First-principles data

compound & symmetry & theory & phonon entropy at 50 K [J/(mol K)] & phonon entropy at 100 K [J/(mol K)] & phonon entropy at 200 K [J/(mol K)] & phonon entropy at 298 K [J/(mol K)] & phonon entropy at 600 K [J/(mol K)] & phonon entropy at 1000 K [J/(mol K)] \\
\hline
KVO$_{2}$(SO$_{4}$) & P2$_{1}$2$_{1}$2$_{1}$, orthorhombic & r²SCAN & 20.7 & 59.4 & 128.7 & 184.5 & 307.8 & 412.2 \\
Cs$_{2}$Co$_{3}$S$_{4}$ & Ibam, orthorhombic & r²SCAN & 48.6 & 122.4 & 239.4 & 319.5 & 470.7 & 583.2 \\